{"compound": "kesterite CZGeS", "space_group": "#82", "method": "r2SCAN", "highest polar longitudinal frequency [cm-1]": 387}